We ran r2SCAN+U on LuCu6Ta7O22 [C2] and found that its mean atomic volume is 12.0 Å3/atom.
We ran DFT-r2SCAN on Be4ZnSiC4 [P-4m2] and found that its mean atomic volume is 8.8 Å3/atom.
When Ti4Nb2C3As3 [C2/c] is calculated with DFT-r2SCAN, the mean atomic volume is 13.6 Å3/atom.
We ran PBEsol+D3(BJ) on BaMgZnGa2 [I-4m2] (-1% axial strain in the [110] direction) and found that its mean atomic volume is 21.8 Å3/atom.
We ran r2SCAN+rVV10 on Ru3As2 [P-1] and found that its mean atomic volume is 14.9 Å3/atom.
We ran DFT-r2SCAN on HfZr2Ni3PdAs4 [Pm] and found that its mean atomic volume is 16.5 Å3/atom.
We ran DFT-HSE06 on Cs2CaMgSb2 [P-4m2] and found that its mean atomic volume is 40.1 Å3/atom.
When ZrTi2S3Se3 [P3m1] is calculated with r2SCAN+D3(BJ), the mean atomic volume is 21.7 Å3/atom.
We ran SCAN on InAl2P2Sb [I-4m2] (at 8 GPa) and found that its mean atomic volume is 22.6 Å3/atom.
We ran r2SCAN+U on TlPu(AsO4)2 [C2/m] and found that its mean atomic volume is 17.6 Å3/atom.
We ran DFT-r2SCAN on ThPt [Cmcm] and found that its mean atomic volume is 24.7 Å3/atom.
We ran DFT-r2SCAN on Fr2LiIr(CN)6 [Fm-3m] and found that its mean atomic volume is 19.4 Å3/atom.